DFT results

[r²SCAN+U] VSi2O6 (C2/c): stabilisation energy of spiral magnetic order with respect to the lowest-energy collinear order = 0.0 meV per magnetic atom, fraction of the spin-twist energy cost canceled by competing exchange interactions = 0.00 %, canting angle from collinear alignment of the spin spiral's closest spins that rotate relative to each other = 0.00 deg, spin-spiral rotation angle per unit length = 0 ° per nm